LDA gives P1 Se4 Zn2 (space group I-42m) an electronic DOS in a window of about ±0.2 eV centered on the Fermi energy of 0.438 states/eV per atom.
HSE predicts that Pb8 Te1 (001) (space group I4/mmm) (5.0 Å thin film) (remark: doubtful) has an electronic DOS in a window of about ±0.2 eV centered on the Fermi energy of 0.163 states/eV per atom.
r²SCAN predicts that Au1 Co3 Sn2 (space group P-3m1) has an electronic DOS in a window of about ±0.2 eV centered on the Fermi energy of 0.469 states/eV per atom, a near-EF spin polarization of -31.78 % and a maximum site-projected spin moment of 1.251 μB.
MGGAC predicts that rhombohedral Bi (space group R-3m) (remark: doubtful: the k-mesh, or the interpolation on it, may be too coarse) has an electronic DOS in a window of about ±0.2 eV centered on the Fermi energy of 0.052 states/eV per atom.
r²SCAN+SOC gives Au1 Pd1 (space group Pmmn) an electronic DOS in a window of about ±0.2 eV centered on the Fermi energy of 0.722 states/eV per atom.
r²SCAN+SOC predicts that S2 Se4 V1 Zr2 (space group P3m1) has an electronic DOS in a window of about ±0.2 eV centered on the Fermi energy of 0.255 states/eV per atom, a maximum site-projected spin moment of 1.468 μB and a max. abs. orbital moment on a single atom of 0.040 μB.
LAK gives Hf1 O1 Sc2 Ta1 (space group P4/mmm) an electronic DOS in a window of about ±0.2 eV centered on the Fermi energy of 0.924 states/eV per atom.
vdW-DF2 gives Pd8 Sb1 Se2 (100) (space group C2/m) (20.9 Å thin film) an electronic DOS in a window of about ±0.2 eV centered on the Fermi energy of 0.472 states/eV per atom.
LDA predicts that B3 Os2 (space group P63/mmc) has an electronic DOS in a window of about ±0.2 eV centered on the Fermi energy of 0.153 states/eV per atom.
HSE predicts that Au1 Pd2 V1 (space group R-3m) has an electronic DOS in a window of about ±0.2 eV centered on the Fermi energy of 0.678 states/eV per atom and a mean Fermi velocity ⟨vF⟩ of 5.430 10⁵ m/s.
GGA-PBEsol predicts that B2 RuAl (biaxial ε∥ = +0.8%, (110) plane) has an electronic DOS in a window of about ±0.2 eV centered on the Fermi energy of 0.785 states/eV per atom, a mean Fermi velocity ⟨vF⟩ of 5.613 10⁵ m/s, a ΔE vs. the undeformed cell of 2.236 meV/atom and an average in-plane stress (σxx + σyy)/2 (tensile > 0) of 3.318 GPa.
HSE06+D3(BJ) predicts that S1 Ta1 Te3 Zr1 (space group P3m1) has an electronic DOS in a window of about ±0.2 eV centered on the Fermi energy of 0.492 states/eV per atom.
SCAN predicts that HfZr3N4 (space group C2/m) (+1.5% uniaxial strain along [100]) has an electronic DOS in a window of about ±0.2 eV centered on the Fermi energy of 0.307 states/eV per atom.
r²SCAN-L predicts that In2 Pt5 Sc1 (space group I4/mmm) (ε_biax = +1.5% in the (001) plane, all other strains zero) has an electronic DOS in a window of about ±0.2 eV centered on the Fermi energy of 0.270 states/eV per atom.